Formula & Method & Bulk modulus [GPa] \\
\hline
half-Heusler BiNiHo & r2SCAN meta-GGA & 91 \\